Simulation summary

Cu₂PSe₄ in #121 by r2SCAN meta-GGA => highest phonon energy ħω_max 50 meV
Cs2AgCoI6 in P-3m1 by rSCAN (remark: doubtful: it includes the strain energy of another functional's geometry) => formation energy from the elements -0.9 eV per atom
LiMn(PO₄)(OH) in #2 by r2SCAN+U => computed minimum direct band gap 1.11 eV
MgB₂O₄ in #148, (0001) slab by r2SCAN meta-GGA => surface energy 0.6 J/m^2
bixbyite In2O3 in Ia-3, C on O's site next to Ge on In's site by PBE0 (remark: the host may rearrange around C_O–Ge_In(+5); C_O–Ge_In(+5) may not be converged; the host may rearrange around C_O(+4)) => pair binding energy ((C_O–Ge_In)⁵⁺ formed from C_O⁴⁺ + Ge_In⁺, positive if bound) -0.37 eV
CaF2 in Fm-3m by r2SCAN meta-GGA => lowest zone-center optical phonon frequency (negative if imaginary) 262.1 1/cm
NaGdTiO₄ in #57 by r2SCAN meta-GGA => elastic stiffness constant C44 82.3 GPa, elastic stiffness constant C55 49.8 GPa, elastic stiffness constant C66 54.1 GPa
Li₂O₂ in #12, (201̄) slab, terminated by Li over O by r2SCAN meta-GGA => isotropic part of the surface stress tensor (positive for tension) 0.7 N/m
TeSe2 in R-3m by r2SCAN+rVV10 => E above hull 19 meV/atom, cohesive energy 2.63 eV per atom, density 5.64 g/cc, formation energy E_f calculated with spin–orbit coupling (SOC) 0.016 eV per atom
RhNi₂Mg₃ in #123 by MACE-MPA-0 (machine-learned potential) => Hill-averaged shear modulus GH 45.35 GPa, E_VRH 116.7 GPa, elastic tensor component C11 121.6 GPa, elastic tensor component C12 77.86 GPa, elastic tensor component C13 70.58 GPa, elastic tensor component C33 136.9 GPa
Fr₂CuCrS₄ in #70 by r2SCAN+rVV10 => plasma frequency ωp 0.91 eV, Fermi-surface rms average of vF 1.37 ×10⁵ m/s, ρλ 93.2 ×10⁻¹⁶ Ω m², ωp,min 0.48 eV, largest principal value of ωp 1.34 eV, ρλ product along the best axis 52.4 ×10⁻¹⁶ Ω m²
LaPdPtIn in #187 by r2SCAN meta-GGA => abs. cross section per particle volume (small sphere in water, 400–700 nm) 23 μm²/μm³, abs. cross section per particle volume (small sphere in water, 700–1350 nm) 5.5 μm²/μm³
Ba₂HgS₅ in #62 by DFT (PBE) => formation energy from the elements -1.2 eV per atom
Er₂Mn₂O₇ in #227 by r2SCAN+U => bulk modulus B0 215 GPa
PtS₂/PtSe₂ vdW heterojunction by r2SCAN+rVV10 with HSE06 band edges => electron barrier from PtSe₂ into PtS₂ -0.110 eV
ZrTe₃ in #11 by r2SCAN+rVV10 => bulk modulus B0 34 GPa
Mo₂CoNi in #47 by r2SCAN meta-GGA => hyperbolic window width 0.00 eV, average interband dielectric loss factor ε″ over the 800–2500 nm band 59
YScN₂ in #166 by r2SCAN meta-GGA => static k value 65
In₂PbF₄, neutral Pb_In defect in a sheet, supercell of 28 atoms by HISS => computed gap between the highest occupied and lowest unoccupied levels 0.000 eV, largest local magnetic moment (spin contribution) 0.107 μ_B
NdZn(111) (Pm3̄m)/Ca₂AsI(0001) (R3̄m) by r2SCAN+rVV10 => shortest interatomic distance across the interface 3.34 Å, interfacial dipole shift -0.42 eV
ZrTiI₅Br in #8 by PBEsol+SOC => near-Fermi-level density of states (DOS, window half-width ≈ 0.4 eV) 0.548 states/eV per atom, largest absolute orbital contribution to an atom's magnetic moment 0.040 μ_B
C₁₂H₂₄INaO₆ in #148 by r2SCAN+rVV10 => rms vibrational amplitude of sodium along a single axis at T = 0 K 0.064 Å, rms vibrational amplitude of hydrogen along a single axis at T = 0 K 0.139 Å, rms vibrational amplitude of carbon along a single axis at T = 0 K 0.074 Å, rms vibrational amplitude of oxygen along a single axis at T = 0 K 0.072 Å, rms vibrational amplitude of iodine along a single axis at T = 0 K 0.062 Å
CuC₂N₃ in #63, -2% uniaxial strain parallel to [001] by rev-vdW-DF2 => computed smallest valence-to-conduction band gap at the same k-point 2.393 eV
cubic perovskite BaMoO3 in Pm-3m, j: 0.1, double counting: following, bands: pbesol, kelvin: 600 by PBEsol+DMFT at 600 K with J = 0.1 eV => magnetic-ion share of the DMFT DOS at the gap edge where that share is smaller (0 if gapless or if a wide band sets the gap) 0.00 %
BeGeAsP in Cc, (110) surface, ending in Be over P and, on the other side, ending in As over Be by r2SCAN meta-GGA => average surface energy 1.21 J/m^2, mean tensile surface stress averaged over in-plane directions 1.4 N/m
RbHCl in #14 by r2SCAN+rVV10 => me* (DOS) 0.92 m_e, CB effective density of states at 300 K 2.2e+19 cm⁻³, E_CB2 − E_CB1 0.28 eV, effective hole mass 4.6 m_e, density-of-states mass md* for holes 7.4 m_e, hole effective density of states (Nv) at 300 K 5e+20 cm⁻³
Co₃Sn₂Se₂ in #166 by r2SCAN meta-GGA => bare conduction-electron plasma energy Ep 1.70 eV, minimum unscreened plasma energy over polarizations 1.54 eV, lowest plasmon frequency 18.64 eV, solar absorptance αs (opaque) 53 %, luminous transmittance of a 10 nm thick film 27 %, hyperbolic window width 0.00 eV
SrRh2SiGe in Fmm2, Fmm2 order by MACE-MPA-0 (machine-learned potential) => Hill-averaged shear modulus GH 47.15 GPa, E_VRH 117.0 GPa, max. Γ phonon freq. (computed cell) 318.6 1/cm, energy relative to the I4mm ordering -6.511 meV/atom, νH 0.240, isotropic aggregate VP 4.476 km s⁻¹
Pd₄Ag in #166 by r2SCAN meta-GGA => d ln μ/d ln V of the magnetic moment μ 0.56, bulk modulus 165 GPa
Ca₂SnSe₄ in #55 by r2SCAN meta-GGA => formation energy from the elements -1.5 eV per atom
SrGa₄O₇ in #31 by r2SCAN meta-GGA (remark: signs depend on the cell's orientation) => optical-phonon contribution to the Pockels tensor element r13 1.72 pm/V, optical-phonon contribution to the Pockels tensor element r33 1.77 pm/V, optical-phonon contribution to the Pockels tensor element r51 1.11 pm/V, optical-phonon contribution to the Pockels tensor element r23 1.01 pm/V, optical-phonon contribution to the Pockels tensor element r42 0.31 pm/V
interstitial F at the SiO₂/Si(110) interface, abrupt model, 1.59·10¹⁴ at./cm² by HSE06 hybrid DFT (remark: another sort of site lies lower; energies inside the insulator are largely the cost of charging the slab; an idealized interface; this method failed its lab check) => ΔE (interstitial in Si bulk minus main interface site) 1.22 eV, energy change on moving from the main interface site to an interstitial site in the interface 0.00 eV, E(X_O, interface) − E(X, main interface site) -1.42 eV